First-principles data

According to r²SCAN, strontium hafnate in P4mm, tetragonal has an unsigned quadrupole coupling constant (QCC) of Hf of 6.67 MHz and a max. NQR freq. (Hf) of 1.43 MHz.
According to SCAN, rock-salt lanthanum monosulfide has a stiffness matrix element C33 of 202 GPa, a stiffness matrix element C44 of 24.9 GPa and a stiffness matrix element C66 of 24.9 GPa.
At the HSE06 level, Y2ScInN4 in P2/c, monoclinic shows a calculated smallest direct gap of 2.14 eV and a calculated energy gap including spin-orbit interaction of 2.13 eV.
At the r²SCAN level, YAu3F12 in R-3c shows a calculated smallest direct gap of 2.61 eV and a calculated energy gap including spin-orbit interaction of 2.50 eV.
At the r²SCAN level, PdBi2 in I4/mcm, tetragonal shows an enthalpy of formation of -0.13 eV/atom.
According to r²SCAN, Sc2RuRhCo4C2 in I4/mmm, tetragonal has a cell volume per atom of 12.1 Å3/atom.
According to r2SCAN+rVV10 shifted to the HSE06 gap, C36H30As2N2O4Pd in P-1, triclinic has an index of refraction at 589 nm along a principal axis tilted 49° from b of 1.84, a 589 nm refractive index along an indicatrix axis inclined at 42° to a of 1.94 and a n (λ = 589 nm, E at 50° to c) of 1.98.
At the r²SCAN level, BiInSnO6 in P42nm shows a mh* (ab plane) of 1.6 mₑ and an effective mass of holes in the c direction of 2.1 mₑ.